According to r2SCAN, the (v<sub>O</sub>–H<sub>i</sub>) defect complex in α-quartz O<sub>2</sub>Si (remark: v_O–H_i(+3) is lower with its parts further apart; v_O–H_i(+3) may not be converged) has a transition level (3+/+) above E<sub>v</sub> of 0.31 eV.
At the r²SCAN with HSE06 band edges level, Y vacancy in YZnAsO in P4/nmm shows an acceptor level (0/-) above E<sub>v</sub> of 0.01 eV, an acceptor level (0/-) below E<sub>c</sub> of 1.79 eV, a double acceptor level (-/2-) above E<sub>v</sub> of 0.03 eV, a double acceptor level (-/2-) below E<sub>c</sub> of 1.76 eV, a triple acceptor level (2-/3-) above E<sub>v</sub> of 0.08 eV and a triple acceptor level (2-/3-) below E<sub>c</sub> of 1.72 eV.
According to r²SCAN with HSE06 band edges, the point defect Zr<sub>Y</sub> in Hf<sub>2</sub>O<sub>5</sub>Se<sub>2</sub>Y<sub>2</sub> in I4/mmm has a donor level (+/0) above E<sub>v</sub> of 2.19 eV, a donor level (+/0) below E<sub>c</sub> of 0.91 eV, an acceptor level (0/-) above E<sub>v</sub> of 2.90 eV and an acceptor level (0/-) below E<sub>c</sub> of 0.20 eV.
According to DD-RSH-CAM, the point defect Li<sub>Ca</sub> in B<sub>4</sub>CaS<sub>7</sub> in Pmn2<sub>1</sub> (remark: further charges may be stable) has a donor level (+/0) above E<sub>v</sub> of 0.23 eV, a donor level (+/0) below E<sub>c</sub> of 3.95 eV, an acceptor level (0/-) above E<sub>v</sub> of 0.64 eV and an acceptor level (0/-) below E<sub>c</sub> of 3.54 eV.
At the r²SCAN+rVV10 with HSE06 band edges level, the point defect v<sub>Cd</sub> in Cd<sub>4</sub>Se<sub>5</sub>Zn in R3m (at (0, 0, 0.2), Wyckoff 3a) shows a double acceptor level (-/2-) above E<sub>v</sub> of 0.93 eV and a double acceptor level (-/2-) below E<sub>c</sub> of 0.64 eV.
According to PBE0, C on N's site next to a vacancy of O in Si2N2O in Cmc21 (remark: at or just beyond a band edge in HSE06) has a triple acceptor level (2-/3-) above E<sub>v</sub> of 7.12 eV and a triple acceptor level (2-/3-) below E<sub>c</sub> of 0.24 eV.
At the HSE06 level, the point defect v<sub>N</sub> in Ba<sub>5</sub>N<sub>6</sub>Si<sub>2</sub> in P2<sub>1</sub>2<sub>1</sub>2<sub>1</sub> (at (0.16, 0.74, 0.71), Wyckoff 4a) (remark: further charges may be stable) shows a triple donor level (3+/2+) above E<sub>v</sub> of 0.85 eV, a triple donor level (3+/2+) below E<sub>c</sub> of 1.63 eV, a double donor level (2+/+) above E<sub>v</sub> of 1.14 eV and a double donor level (2+/+) below E<sub>c</sub> of 1.33 eV.
According to r²SCAN with HSE06 band edges, the point defect O<sub>i</sub> in CdO<sub>2</sub>Zn in Pna2<sub>1</sub> has a donor level (+/0) above E<sub>v</sub> of 0.76 eV and a donor level (+/0) below E<sub>c</sub> of 0.84 eV.
At the HSE06 level, interstitial Y in YScO3 in Pnma shows a triple donor level (3+/2+) above E<sub>v</sub> of 4.27 eV, a triple donor level (3+/2+) below E<sub>c</sub> of 2.06 eV, a double donor level (2+/+) above E<sub>v</sub> of 4.78 eV, a double donor level (2+/+) below E<sub>c</sub> of 1.55 eV, a transition level (+/-) above E<sub>v</sub> of 5.17 eV and a transition level (+/-) below E<sub>c</sub> of 1.16 eV.
According to r²SCAN+rVV10 with HSE06 band edges, O on P's site in BaCaZnP2 in Cmc21 (site 4a at 0 0.45 0.51) has a donor level (+/0) above E<sub>v</sub> of 1.18 eV and a donor level (+/0) below E<sub>c</sub> of 0.02 eV.
At the r2SCAN level, the (Sr<sub>Hf</sub>–H<sub>i</sub>) defect complex in ferroelectric orthorhombic HfO<sub>2</sub> (remark: the host may rearrange around Sr_Hf–H_i(+2); the host may rearrange around Sr_Hf–H_i(+1)) shows a double donor level (2+/+) above E<sub>v</sub> of -0.06 eV.
At the PBE0 level, the (v<sub>Be</sub>–v<sub>Be</sub>) defect complex in wurtzite BeO (remark: v_Be–v_Be(-3) may not be converged; v_Be–v_Be can rearrange into a lower defect) shows a triple acceptor level (2-/3-) above E<sub>v</sub> of 3.27 eV.
According to HSE06, the (N<sub>O</sub>–Zr<sub>Al</sub>) defect complex in alpha-Al<sub>2</sub>O<sub>3</sub> in R-3c has a double donor level (2+/+) above E<sub>v</sub> of 1.10 eV, a double donor level (2+/+) below E<sub>c</sub> of 7.01 eV, a donor level (+/0) above E<sub>v</sub> of 2.12 eV, a donor level (+/0) below E<sub>c</sub> of 5.99 eV, an acceptor level (0/-) above E<sub>v</sub> of 6.91 eV and an acceptor level (0/-) below E<sub>c</sub> of 1.20 eV.
At the r²SCAN with HSE06 band edges level, the point defect Sr<sub>Zr</sub> in O<sub>16</sub>Sr<sub>2</sub>Zr<sub>7</sub> in R-3 (Wyck. 18f, x/a = 0.0, y/b = 0.37, z/c = 0.89) (remark: further charges may be stable) shows a double acceptor level (-/2-) above E<sub>v</sub> of 1.21 eV and a double acceptor level (-/2-) below E<sub>c</sub> of 4.46 eV.
At the DD-RSH-CAM level, Se on Zn's site in CdZnSe2 in P-4m2 (remark: further charges may be stable) shows a double donor level (2+/+) above E<sub>v</sub> of 0.32 eV, a double donor level (2+/+) below E<sub>c</sub> of 2.06 eV, a donor level (+/0) above E<sub>v</sub> of 0.71 eV, a donor level (+/0) below E<sub>c</sub> of 1.68 eV, a transition level (0/2-) above E<sub>v</sub> of 1.92 eV and a transition level (0/2-) below E<sub>c</sub> of 0.46 eV.
According to HSE06, Li on Be's site in BeGeN2 in I-42d (remark: further charges may be stable) has an acceptor level (0/-) above E<sub>v</sub> of 0.54 eV and an acceptor level (0/-) below E<sub>c</sub> of 3.92 eV.
According to HSE06, the point defect v<sub>Cu</sub> in CuGaMg<sub>2</sub>Se<sub>4</sub> in I-42m has an acceptor level (0/-) above E<sub>v</sub> of 0.14 eV and an acceptor level (0/-) below E<sub>c</sub> of 2.07 eV.
At the r²SCAN+rVV10 with HSE06 band edges level, the point defect C<sub>As</sub> in As<sub>3</sub>Ge<sub>3</sub>Rb in Pnma (on the 4c site with fractional coordinates (0.04, 0.25, 0.87)) shows an acceptor level (0/-) above E<sub>v</sub> of 0.06 eV and an acceptor level (0/-) below E<sub>c</sub> of 1.16 eV.
According to HSE06, the (N<sub>O</sub>–Y<sub>Zr</sub>) defect complex in monoclinic O<sub>2</sub>Zr (remark: N_O–Y_Zr(+6) has rearranged away from the named sites; the host may rearrange around N_O–Y_Zr(+6); N_O–Y_Zr(+6) may not be converged) has a transition level (6+/4+) above E<sub>v</sub> of 0.37 eV and a transition level (6+/4+) below E<sub>c</sub> of 4.84 eV.
According to r²SCAN+rVV10 with HSE06 band edges, the point defect H<sub>i</sub> in Ag<sub>2</sub>HgSSnTe<sub>3</sub> in Cm has a donor level (+/0) above E<sub>v</sub> of 0.55 eV and a donor level (+/0) below E<sub>c</sub> of 0.01 eV.
According to DD-RSH-CAM, Al on Zr's site in ZrSnF6 in P2/c has a transition level (+/-) above E<sub>v</sub> of 2.54 eV and a transition level (+/-) below E<sub>c</sub> of 4.03 eV.
According to DD-RSH-CAM, the point defect v<sub>Se</sub> in Ag<sub>2</sub>La<sub>2</sub>O<sub>2</sub>SeTe in P4mm has a double acceptor level (-/2-) above E<sub>v</sub> of 2.32 eV and a double acceptor level (-/2-) below E<sub>c</sub> of 0.05 eV.
At the HSE06 level, the point defect Sn<sub>Ga</sub> in F<sub>5</sub>GaMg in C222<sub>1</sub> shows a donor level (+/0) above E<sub>v</sub> of 6.16 eV, a donor level (+/0) below E<sub>c</sub> of 2.18 eV, an acceptor level (0/-) above E<sub>v</sub> of 6.32 eV and an acceptor level (0/-) below E<sub>c</sub> of 2.01 eV.
At the r²SCAN+rVV10 with HSE06 band edges level, the point defect Se<sub>Zn</sub> in SeTeZn<sub>2</sub> in P3m1 (on the 1b lattice site, (x, y, z) = (1/3, 2/3, 0.47)) (remark: further charges may be stable) shows a double donor level (2+/+) above E<sub>v</sub> of 0.04 eV, a double donor level (2+/+) below E<sub>c</sub> of 1.46 eV, a donor level (+/0) above E<sub>v</sub> of 0.30 eV, a donor level (+/0) below E<sub>c</sub> of 1.20 eV, a transition level (0/2-) above E<sub>v</sub> of 0.99 eV and a transition level (0/2-) below E<sub>c</sub> of 0.51 eV.
According to HSE06, the point defect F<sub>S</sub> in Ag<sub>2</sub>CdS<sub>4</sub>Sn in Pc (at (0.14, 0.33, 0.26), Wyckoff 2a) has a transition level (+/-) above E<sub>v</sub> of 1.41 eV and a transition level (+/-) below E<sub>c</sub> of 0.17 eV.
At the HSE06 level, the point defect O<sub>C</sub> in zinc-blende CSi shows a double donor level (2+/+) above E<sub>v</sub> of 1.89 eV, a double donor level (2+/+) below E<sub>c</sub> of 0.34 eV, a donor level (+/0) above E<sub>v</sub> of 2.20 eV and a donor level (+/0) below E<sub>c</sub> of 0.02 eV.
According to r²SCAN with HSE06 band edges, V on Sn's site in SrSnV2O8 in C2/c has a donor level (+/0) above E<sub>v</sub> of 2.31 eV, a donor level (+/0) below E<sub>c</sub> of 2.54 eV, an acceptor level (0/-) above E<sub>v</sub> of 3.36 eV, an acceptor level (0/-) below E<sub>c</sub> of 1.50 eV, a double acceptor level (-/2-) above E<sub>v</sub> of 4.52 eV and a double acceptor level (-/2-) below E<sub>c</sub> of 0.33 eV.
According to r²SCAN with HSE06 band edges, the point defect H<sub>i</sub> in scheelite-type CaO<sub>4</sub>W (remark: further charges may be stable) has a transition level (+/-) above E<sub>v</sub> of 4.17 eV and a transition level (+/-) below E<sub>c</sub> of 1.51 eV.
At the HSE06 level, the point defect Ti<sub>Nb</sub> in Li<sub>4</sub>NbO<sub>12</sub>Ta<sub>3</sub> in R3 shows a triple donor level (3+/2+) above E<sub>v</sub> of 1.27 eV and a triple donor level (3+/2+) below E<sub>c</sub> of 3.91 eV.
At the r²SCAN+rVV10 with HSE06 band edges level, the point defect Li<sub>Mg</sub> in Hg<sub>2</sub>MgSe<sub>3</sub> in Imm2 shows an acceptor level (0/-) above E<sub>v</sub> of 0.03 eV and an acceptor level (0/-) below E<sub>c</sub> of 0.94 eV.
According to HSE06, the point defect Sc<sub>i</sub> in GaSc<sub>3</sub>Te<sub>6</sub> in Cmc2<sub>1</sub> (remark: further charges may be stable) has a triple donor level (3+/2+) above E<sub>v</sub> of 0.18 eV, a triple donor level (3+/2+) below E<sub>c</sub> of 0.88 eV, a double donor level (2+/+) above E<sub>v</sub> of 0.75 eV and a double donor level (2+/+) below E<sub>c</sub> of 0.30 eV.
At the HSE06 level, the (Cl<sub>Te</sub>–N<sub>Te</sub>) defect complex in TeZn in F-43m (remark: the host may rearrange around Cl_Te–N_Te(-2)) shows a transition level (0/2-) above E<sub>v</sub> of 2.08 eV and a transition level (0/2-) below E<sub>c</sub> of 0.16 eV.